ScHf2N2 (Immm), dilute Cu dopant by r2SCAN → solution energy of Cu 2.13 eV, dissolution energy of copper at saturation 2.66 eV, Cu impurity relaxation volume Ω_rel 11.7 Å³, heat of solution at saturation minus that from the element 0.54 eV
Hf3TaC4 (R-3m), dilute Cu solute by r2SCAN → solution energy of Cu 2.31 eV, dissolution energy of copper at saturation 2.31 eV, Cu impurity relaxation volume Ω_rel 9.2 Å³, heat of solution at saturation minus that from the element 0.00 eV
W4CoNiB4 (Pmmm), dilute Cu dopant by r2SCAN → solution energy of Cu 0.49 eV, dissolution energy of copper at saturation 0.49 eV, Cu impurity relaxation volume Ω_rel 1.4 Å³, heat of solution at saturation minus that from the element 0.00 eV
HfNbC2 (R-3m), dilute Cu solute by r2SCAN → solution energy of Cu 2.91 eV, dissolution energy of copper at saturation 2.91 eV, Cu impurity relaxation volume Ω_rel 8.8 Å³, heat of solution at saturation minus that from the element 0.00 eV